{"compound": "Hf3CPN", "space_group": "P-3m1", "method": "r2SCAN", "volume of the unit cell [Å³]": 166.6, "number of formula units Z": 2}
{"compound": "Ac2Pd6Si", "space_group": "Fm-3m", "method": "r2SCAN", "unit cell volume [Å³]": 711.4, "number of formula units Z": 4}